DFT results

When N on Te's site in Zn2TeSe (I-42d) (in the growth that favours it most) is calculated with r2SCAN+rVV10 with HSE06 band edges, the E_form (EF at midgap) is 1.66 eV.